Compound; Space group; Method; Result
BaCa₃Pt; I4mm, No. 107; r2SCAN+rVV10; "unscreened plasma energy of free electrons 1.40 eV; lowest plasmon 4.82 eV; width of clear window above plasmon 0.00 eV; plasmonic quality −ε1/ε2 at 633 nm 0.90; sunlight absorbed by an opaque piece 40 %; daylight through a 10 nm film 50 %"
V6PdSn; Pm-3; r²SCAN; "unscreened plasma energy of free electrons 1.80 eV; lowest plasmon 17.18 eV; plasmonic quality −ε1/ε2 at 633 nm 0.00; sunlight absorbed by an opaque piece 38 %; daylight through a 10 nm film 16 %; mean interband ε2 from 800 to 2500 nm 53"